[r2SCAN] Ba4In6O13 in Iba2, orthorhombic: computed Eg (nonpolar reference) = 1.05 eV